First-principles data

Within r2SCAN, orthorhombic Mg2PuOsO8 in Cmmm is found to have a volume of the conventional unit cell of 279.6 Å³ and a number of formula units Z of 2.

WC-type NbN in P-6m2 was studied in r2SCAN, where its unit-cell volume equals 21.72 Å³ and its number of formula units Z equals 1.

Ta2RuSi2 in P4/mbm was studied in PET-OMat-S (machine-learned potential), where its conventional cell volume equals 152.0 Å³ and its number of formula units Z equals 2.

Within r2SCAN, monoclinic Cs2BaGe2Te4 in C2/m is found to have a unit cell volume of 729.7 Å³, a number of atoms in the cell of 18 and a volume per atom of 40.54 Å³.

Within HSE06, tetragonal tungsten trisulfide in P4/nmm is found to have a unit cell volume of 256.0 Å³, a number of formula units Z of 2 and a volume per atom of 32.01 Å³.

orthorhombic ReMo3Se8 in Imm2 was studied in GFN1-xTB (tight binding) (remark: doubtful: it relaxed to a cell whose proportions differ from the given one's by over 8%), where its unit cell volume equals 474.7 Å³ and its number of formula units Z equals 2.

orthorhombic Hf3PAs in Cmcm was studied in PET-OMat-S (machine-learned potential) (remark: doubtful: it relaxed to a cell whose proportions differ from the given one's by over 8%), where its volume of the unit cell equals 391.5 Å³ and its number of atoms in the cell equals 20.

CuReO4 in Fd-3m was studied in SevenNet-l3i5 (machine-learned potential), where its unit cell volume equals 670.8 Å³ and its number of formula units Z equals 8.

Within PET-OMAD-S+D3(BJ) (machine-learned potential), β-antimony telluride is found to have a volume of the conventional unit cell of 567.2 Å³ and a number of atoms in the cell of 20.

Within r2SCAN+rVV10, CsSnH3 in R3m is found to have a unit cell volume (hexagonal axes, Z = 3) of 323.6 Å³ and a volume per atom of 21.57 Å³.

Within r2SCAN, Lu12Ni2Sn3 in I4/mmm is found to have a volume of the unit cell (34 atoms) of 855.8 Å³.

tetragonal Zn2SnGeAs4 in I-4 was studied in r2SCAN, where its conventional cell volume equals 382.4 Å³ and its number of formula units Z equals 2.

ScTe in P63/mmc was studied in WC, where its unit-cell volume equals 196.4 Å³, its number of atoms in the cell equals 8 and its volume per atom equals 24.55 Å³.

monoclinic Pb2SnGeS4 in Pm was studied in rev-vdW-DF2, where its unit cell volume equals 194.6 Å³, its number of atoms in the cell equals 8 and its volume per atom equals 24.33 Å³.

trigonal InScAs4N6 in P3m1 was studied in MACE-MPA-0 (machine-learned potential), where its cell volume (12 atoms) equals 188.1 Å³.

smithsonite (zinc carbonate) was studied in vdW-DF3-opt2, where its unit cell volume (hexagonal axes) equals 282.9 Å³, its number of formula units Z equals 6 and its volume per atom equals 9.430 Å³.

Sr2TiPbO6 in P4/mmm was studied in PBEsol, where its unit cell volume equals 133.6 Å³, its number of formula units Z equals 1 and its volume per atom equals 13.36 Å³.

tetragonal Mg2RuAg in P4/mmm was studied in PET-OMAD-S (machine-learned potential), where its cell volume V equals 63.27 Å³, its number of atoms in the cell equals 4 and its volume per atom equals 15.82 Å³.

Within MACE-MPA-0 (machine-learned potential), Zn2HfO4 in Fd-3m is found to have a cell volume (56 atoms) of 675.4 Å³ and a volume per atom of 12.06 Å³.

orthorhombic PbSnS3 in Pnma was studied in r2SCAN+rVV10, where its cell volume equals 470.6 Å³, its number of atoms in the cell equals 20 and its volume per atom equals 23.53 Å³.

Within r2SCAN, trigonal MgMn2Bi2 in P-3m1 is found to have a cell volume V (Z = 1) of 130.1 Å³.

Within HSE03, CdFe2O4 in Imma is found to have a cell volume V (28 atoms) of 326.4 Å³ and a volume per atom of 11.66 Å³.

β-tantalum oxynitride in P21/c was studied in r2SCAN, where its unit cell volume equals 127.9 Å³ and its number of atoms in the cell equals 12.

15R-ZnS in R3m was studied in r2SCAN, where its unit cell volume (hexagonal axes) equals 587.4 Å³, its number of formula units Z equals 15 and its volume per atom equals 19.58 Å³.